compound & space group & method & result \\
\hline
LiHfIrSi & F-43m & TPSS & conventional cell volume (16 atoms) 232.4 Å³ \\
ZnCu2IrSc4 & R-3m, rhombohedral & r²SCAN+D3(BJ)-ATM & conventional cell volume (hexagonal axes) 408.6 Å³; number of atoms in the cell 24 \\
BaH3BO4 & P21, monoclinic & r²SCAN+rVV10 & conventional cell volume (Z = 2) 169.9 Å³ \\
PbSn4GeSi2 & I-4, tetragonal & DFT-LDA & conventional cell volume 451.4 Å³; number of formula units Z 2; volume per atom 28.21 Å³ \\
AlVRh2 & Fm-3m, cubic & GGA-PBEsol & conventional cell volume (16 atoms) 214.8 Å³ \\
LuAgSe2 & P212121, orthorhombic & r²SCAN & conventional cell volume 382.7 Å³; number of formula units Z 4 \\
ordered Hf0.5Zr0.5Au & P4mm, tetragonal & r²SCAN & conventional cell volume (4 atoms) 78.44 Å³ \\
ordered LiIn0.5Ga0.5Te2 & I-4, tetragonal & HSE & conventional cell volume 505.0 Å³; number of atoms in the cell 16 \\